r2SCAN run on Ga₃PAsSb in No. 8 finished: volume of the conventional unit cell (Z = 4) = 572.4 Å³
r2SCAN run on Ni₅Au in No. 123 finished: volume of the conventional unit cell = 70.80 Å³, number of formula units Z = 1
r2SCAN+rVV10 run on Rb₃K₂I₅ in No. 12 finished: volume of the conventional unit cell = 2072 Å³, number of formula units Z = 4
r2SCAN run on RuSn₂ in No. 140 finished: volume of the conventional unit cell (12 atoms) = 234.8 Å³
HSE06 run on Pd₂P₄SO₁₁ in No. 3 finished: volume of the conventional unit cell (18 atoms) = 272.2 Å³
r2SCAN run on Sr2MgOsSi2 in P4/nmm finished: volume of the conventional unit cell (12 atoms) = 287.6 Å³, volume per atom = 23.97 Å³
PBEsol run on KLiPdCl₆ in No. 149 finished: volume of the conventional unit cell = 235.7 Å³, number of atoms in the cell = 9
MACE-MPA-0 (machine-learned potential) run on LiZrBi in No. 129 finished: volume of the conventional unit cell (6 atoms) = 147.0 Å³
r2SCAN run on V₆WMo in No. 38 finished: volume of the conventional unit cell = 222.7 Å³, number of formula units Z = 2
HSE06 run on Ba₂ThO₄ in No. 139 finished: volume of the conventional unit cell (Z = 2) = 281.7 Å³, volume per atom = 20.12 Å³
SevenNet-l3i5+D3(BJ) (machine-learned potential) run on ordered CdBr₀.₅Cl₁.₅ in No. 42 finished: volume of the conventional unit cell (24 atoms) = 715.2 Å³
r2SCAN run on LaFeSi₂ in No. 2 finished: volume of the conventional unit cell (Z = 2) = 148.0 Å³
rigid-ion Morse (force field) run on β-cristobalite silicon(IV) oxide in No. 122 (remark: doubtful) finished: volume of the conventional unit cell (Z = 4) = 204.1 Å³
r2SCAN run on ZrCo5 in P6/mmm finished: volume of the conventional unit cell = 77.46 Å³, number of atoms in the cell = 6
PBE0 run on Sr₂SnSe₅ in No. 18 finished: volume of the conventional unit cell = 1772 Å³, number of formula units Z = 8
PET-OMat-S (machine-learned potential) run on Ti₂GaC MAX phase finished: volume of the conventional unit cell (Z = 2) = 110.6 Å³